Calculated properties

With r²SCAN, we obtain for magnesium palladium antimonide (Mg6PdSb2) in #189 a shear modulus G of 20.7 GPa, a Young's modulus (Y) of 55.0 GPa, a negative ratio of transverse to axial strain of 0.33, a mass density of 4.17 g/cm^3, a B of 53.1 GPa and an elastic anisotropy index Aᵁ of 0.11.